DFT results

Q: What does r2SCAN give for ZnOs₂O₆ in P4₂/mnm?
A: The cell volume V is 194.9 Å³, the number of formula units Z is 2 and the volume per atom is 10.83 Å³.